bromine(I) fluoride (BrF) (P2_12_12_1) | r2SCAN+rVV10 | energy above the hull (EAH): 36 meV/atom | E_coh per atom: 1.79 eV/atom | volumetric mass density: 3.75 g/cm3
BaSr2Ir (Cmcm) | r2SCAN+rVV10 | energy above the hull (EAH): 42 meV/atom | E_coh per atom: 3.57 eV/atom | volumetric mass density: 5.54 g/cm3 | formation enthalpy with spin-orbit coupling: -0.119 eV/atom